{"compound": "NbSrO3", "space_group": "P4/mbm", "method": "DFT-PBEsol", "cell volume [Å³]": 128.6, "number of atoms in the cell": 10}
{"compound": "Zn2SSe", "space_group": "R3m", "method": "PBE+D3(BJ)", "cell volume V (hexagonal axes) [Å³]": 251.3, "number of formula units Z": 3}
{"compound": "TiMnN", "space_group": "P4/mmm", "method": "DFT-r2SCAN", "conventional cell volume (9 atoms) [Å³]": 102.1, "volume per atom [Å³]": 11.34}
{"compound": "rock-salt TiC", "space_group": "Fm-3m", "method": "DFT-PBE", "unit cell volume [Å³]": 81.34, "number of atoms in the cell": 8}
{"compound": "WMo2", "space_group": "Fmmm", "method": "DFT-PBEsol", "unit cell volume [Å³]": 185.8, "number of atoms in the cell": 12}
{"compound": "Ti2CB", "space_group": "P-3m1", "method": "DFT-PBEsol", "cell volume V [Å³]": 126.8, "number of atoms in the cell": 12}
{"compound": "AlGa2Pd4La", "space_group": "R-3m", "method": "DFT-r2SCAN", "unit cell volume (hexagonal axes) [Å³]": 423.8, "number of formula units Z": 3, "volume per atom [Å³]": 17.66}
{"compound": "Al2MoO6", "space_group": "P-31m", "method": "DFT (LDA)", "volume of the unit cell (9 atoms) [Å³]": 81.72}